Simulation summary

| compound | space group | theory | formation enthalpy [eV/atom] |
|---|---|---|---|
| PbGe₃Se₄ | Pm, #6 | DFT-r2SCAN | -0.30 |
| Ni-Ir compound Ni₆Ir | P-1, #2 | DFT-r2SCAN | -0.01 |
| NiCo3Te8 | P2/m | DFT-r2SCAN | -0.14 |
| Y-Pt-Ga compound Y₅PtGa₂ | I4/mcm, #140 | DFT-r2SCAN | -0.72 |